DFT results

cubic Sc2AlIn intermetallic (space group Fm-3m)
functional: PBEsol
conventional cell volume: 324.0 Å³
number of formula units Z: 4

hexagonal lanthanum silicide La2Si (space group P-62m)
functional: r²SCAN
conventional cell volume (Z = 3): 265.0 Å³

triclinic Ca2Ga4Se5S3 (space group P1)
functional: PET-MAD-S 1.6 (machine-learned potential)
conventional cell volume: 339.4 Å³
number of formula units Z: 1

hexagonal Li2CuAl3 intermetallic (space group P63/mmc)
functional: PBE
conventional cell volume (Z = 2): 197.3 Å³

orthorhombic cobalt iron bismuth oxide CoFeBi2O8 (space group Cmmm)
functional: r²SCAN
remark: doubtful: the run may have ended in a false, metastable or unconverged electronic or spin state
conventional cell volume (24 atoms): 279.5 Å³
volume per atom: 11.65 Å³

BaCuTe2 (space group P4/nmm)
functional: r²SCAN
conventional cell volume (8 atoms): 248.6 Å³
volume per atom: 31.08 Å³

GaAl4N5 (space group I-4)
functional: HISS
conventional cell volume: 208.6 Å³
number of formula units Z: 2
volume per atom: 10.43 Å³

tetragonal Sr2ZnAsN (space group P4/mmm)
functional: r²SCAN+rVV10
conventional cell volume: 107.4 Å³
number of atoms in the cell: 5

hexagonal HfTe2 (hafnium ditelluride) (space group P63mc)
functional: r²SCAN+rVV10
conventional cell volume: 188.0 Å³
number of formula units Z: 2

trigonal Mg2SbCl (space group P3m1)
functional: PET-OMat-S (machine-learned potential)
conventional cell volume (Z = 1): 111.8 Å³

cubic Ti6PdAu intermetallic (space group F4132)
functional: r²SCAN
conventional cell volume (64 atoms): 1042 Å³
volume per atom: 16.28 Å³

CdI2-type zirconium ditelluride
functional: rev-vdW-DF2
conventional cell volume: 89.20 Å³
number of formula units Z: 1

trigonal LaRuSbO6 (space group P312)
functional: PBE0
conventional cell volume (Z = 1): 123.8 Å³

hexagonal WAs2 (tungsten diarsenide) (space group P6422)
functional: LDA
conventional cell volume: 141.9 Å³
number of formula units Z: 3

trigonal InAl2BP4 (space group P3m1)
functional: r²SCAN
conventional cell volume (Z = 1): 156.4 Å³

monoclinic manganese cobalt boride MnCoB2 (space group P21/m)
functional: MACE-MPA-0 (machine-learned potential)
conventional cell volume (Z = 2): 62.67 Å³